Computed values

* LaNbMnGe2 (space group I-4m2): r2SCAN meta-GGA energy above hull 83 meV/atom, cohesive energy 4.87 eV/atom, states at Fermi level 0.51 per eV per atom, unenhanced Sommerfeld coefficient 5.95 mJ/(mol K²), density 7.01 g/cm³
* InAlPBi (space group No. 115): DFT (PBEsol) lowest optical phonon at the zone centre (negative if imaginary) 29.00 cm⁻¹, mean linear thermal expansion coefficient at 300 K 4.411 10⁻⁶/K, mean Grüneisen parameter at 300 K 0.520, heat capacity at constant pressure at 300 K 92.36 J/(mol K), entropy at 298.15 K 145.36 J/(mol K)